compound; space group; functional; cell volume [Å³]; number of formula units Z; volume per atom [Å³]
FeAsSe; P21/c, monoclinic; r2SCANh; 186.0; 4; 15.50